DFT results

- orthorhombic YCoNi (Imma): r2SCAN meta-GGA formation energy from the elements -0.2 eV/atom
- rhombohedral Bi15Zr16SbO56 (R-3m): r2SCAN meta-GGA ρ 7.43 g/cm3, energy of cohesion 5.81 eV/atom
- tetragonal NiPt2Au (P4/mmm): r2SCAN meta-GGA EFG V_zz (Ni) 0.71 ×10²¹ V/m², η_Q(Ni) 0.00, magnitude of e²qQ/h at the Ni site 2.78 MHz, highest Ni NQR frequency 1.39 MHz
- Y3RuSn3Ge2 (P-62m), +0.75% uniaxial strain along [1-100]: r2SCAN meta-GGA mean transverse strain ε_trans -0.557 %
- monoclinic Rb2K2PuO6 (C2/m): r²SCAN shifted to the HSE06 gap + spin-orbit coupling n (λ = 589 nm, E at 22° to a) 1.88, refractive index at 589 nm at 43° to the c axis 1.89, refractive index along the b axis at 589 nm 1.94
- SmFe4Al8 (I4/mmm): r2SCAN meta-GGA (remark: metallic, and in good metals electrons carry most of the heat) B/G 1.32, compressional wave velocity 6.71 km/s, shear sound velocity 4.12 km/s, v_m 4.55 km/s, Debye temperature θ_D 552 K, theoretical minimum κ_L 1.4 W/(m K)
- Ge2Te3 (P-31m): Boltzmann equation in r²SCAN+rVV10 (remark: without scattering by electrons) smallest eigenvalue of the κ_L tensor at 300 K (r2SCAN-BTE) 0.94 W/(m K)
- Ba4OBr6 (P63mc): HSE06 hybrid DFT calculated bandgap 5.7 eV
- tetragonal Zn4O3S (102) surface (I-42m), Zn termination above Zn2O3S: r2SCAN meta-GGA outward relaxation of surface Zn atoms relative to the slab center -0.35 Å
- rhombohedral RbPt2Se3 (R-3m): r²SCAN+rVV10 electron DOS mass m_de 0.88 m_e, effective density of states for electrons at T = 300 K 2.1e+19 per cm³, spacing of the two lowest CBs 0.43 eV, hole effective mass 1.5 m_e, valence-band density-of-states effective mass 5.3 m_e, hole effective density of states (Nv) at 300 K 3.1e+20 per cm³
- monoclinic Mo2SbSe2 (P21/m): r2SCAN meta-GGA G-modulus 53.8 GPa, modulus of elasticity 133 GPa, Poisson's ratio 0.24, ρ 7.72 g/cm3, bulk modulus B 84.9 GPa, universal anisotropic index 0.14
- rhombohedral Ti2MoCo6Ni3 (R3m): r2SCAN meta-GGA unscreened plasma frequency 2.52 eV, rms band velocity at the Fermi level 2.30 ×10⁵ m/s, electrical resistivity times electron MFP 26.4 ×10⁻¹⁶ Ω m², min. plasma freq. 1.85 eV, largest principal plasma frequency 2.79 eV, resistivity–mean free path product along the best axis 22.6 ×10⁻¹⁶ Ω m²